Simulation summary

compound & space group & functional & cell volume (8 atoms) [Å³] & volume per atom [Å³] \\
\hline
VWRh6 & P4/mmm & r2SCAN+SOC & 110.2 & 13.77 \\